HSE06 predicts that the neutral V_Sb defect (site 2 of 7) in rhombohedral GaAl6Sb7 [R3m, rhombohedral] (supercell of 42 atoms) (remark: doubtful) has a net μ_spin per cell of 0.500 μ_B and a highest spin moment of any atom of 0.042 μ_B.